DFT results

compound & space group & functional & remark & result \\
\hline
SnZn$_2$Mg$_2$SiO$_8$ & Imm2 & MACE-MPA-0 (machine-learned potential) & - & cell volume 307.8 Å³; number of atoms in the cell 28 \\
AgRhBa$_2$ & Amm2 & DFT (r2SCAN) & - & unit-cell volume 253.5 Å³; number of atoms in the cell 8 \\
FeRb$_2$H$_4$ & I4/mmm & DFT-LDA & - & unit-cell volume (Z = 2) 264.6 Å³ \\
Ti3VCN & Imm2 & DFT (PBEsol) & - & volume of the conventional unit cell (Z = 2) 146.0 Å³ \\
PdCo$_6$Cu & Amm2 & PET-OMat-S (machine-learned potential) & - & conventional cell volume (Z = 2) 186.1 Å³ \\
Hg$_2$Li$_3$CsS$_4$ & I$\bar{4}$m2 & DFT (r2SCAN) & - & conventional cell volume 462.0 Å³; number of formula units Z 2 \\
Sn$_6$Cu$_5$Au & P$\bar{3}$m1 & PET-OMat-S (machine-learned potential) & - & cell volume 241.3 Å³; number of atoms in the cell 12; volume per atom 20.11 Å³ \\
B2 AgSc & - & DFT-LDA & - & unit cell volume 37.40 Å³; number of formula units Z 1; volume per atom 18.70 Å³ \\
Ge5SiC2 & R3m & DFT-LDA & - & unit cell volume (hexagonal axes, 24 atoms) 382.9 Å³ \\
CdZnTe2 & P-4m2 & PW91 & - & unit cell volume 129.5 Å³; number of formula units Z 1 \\
Pb$_4$Ir & P4/nbm & PET-MAD-S 1.6 (machine-learned potential) & - & unit cell volume 269.6 Å³; number of formula units Z 2 \\
CuZnCoFeS4 & P-421m & r2SCAN+rVV10 & - & cell volume V 291.7 Å³; number of formula units Z 2 \\
LiH (lithium hydride) & P6$_3$/mmc & DFT (r2SCAN) & - & volume of the conventional unit cell 32.76 Å³; number of atoms in the cell 4 \\
Co$_3$Li$_2$B$_2$ & Pbam & DFT (PBE) & - & unit cell volume 127.4 Å³; number of formula units Z 2 \\
C40 NbSi2 & P6222 & DFT (PBEsol) & - & volume of the unit cell (9 atoms) 129.6 Å³ \\
Ga$_{27}$As$_{26}$N & P1 & DFT (r2SCAN) & - & unit cell volume (Z = 1) 1199 Å³ \\
fergusonite yttrium niobate & - & MACE-MPA-0+D3(BJ) (machine-learned potential) & - & cell volume 302.2 Å³; number of atoms in the cell 24; volume per atom 12.59 Å³ \\
Ta4Zr & P-1 & MACE-MPA-0 (machine-learned potential) & - & unit cell volume 95.81 Å³; number of formula units Z 1; volume per atom 19.16 Å³ \\
NbTa$_2$B$_6$ & R$\bar{3}$m & rev-vdW-DF2 & - & volume of the unit cell (hexagonal axes, Z = 3) 249.1 Å³ \\
CrTl$_2$AgCl$_6$ & C2/m & DFT (PBEsol) & - & cell volume V 477.8 Å³; number of formula units Z 2 \\
Ca2InCl5 & Cmcm & r2SCAN+rVV10 & - & unit cell volume (32 atoms) 910.7 Å³ \\
NiZrSi$_2$ & Cmcm & MACE-MPA-0 (machine-learned potential) & - & unit-cell volume (Z = 4) 235.9 Å³; volume per atom 14.74 Å³ \\
PbHfSr$_2$O$_6$ & P4/m & MACE-MPA-0+D3(BJ) (machine-learned potential) & - & cell volume (Z = 1) 143.3 Å³; volume per atom 14.33 Å³ \\
CsSbSe$_2$ & P2$_1$/c & B3LYP & - & unit cell volume (16 atoms) 689.3 Å³; volume per atom 43.08 Å³ \\
Cs6HgBi2 & Fm-3m & r2SCAN+rVV10 & - & volume of the unit cell 1832 Å³; number of atoms in the cell 36; volume per atom 50.89 Å³ \\
Zr$_2$Se$_3$ & R$\bar{3}$ & DFT (r2SCAN) & doubtful & cell volume (hexagonal axes, Z = 6) 711.9 Å³ \\
LaO2 & C2/m & DFT-LDA & - & volume of the conventional unit cell 178.6 Å³; number of atoms in the cell 12 \\
Zn$_2$SnO$_4$ (zinc orthostannate) & Cmmm & OFR2 & - & volume of the unit cell 164.1 Å³; number of atoms in the cell 14 \\
SrPdAuSiGe & C2 & GAM & - & unit-cell volume 204.4 Å³; number of atoms in the cell 10 \\
Mo$_3$Zr & Fm$\bar{3}$m & PET-OMat-S (machine-learned potential) & - & cell volume (16 atoms) 271.2 Å³; volume per atom 16.95 Å³ \\
YScInN3 & Imm2 & DFT (PBE) & - & conventional cell volume (12 atoms) 157.7 Å³ \\
Mo (molybdenum) & Im$\bar{3}$m & DFT (r2SCAN) & - & unit cell volume (2 atoms) 31.28 Å³ \\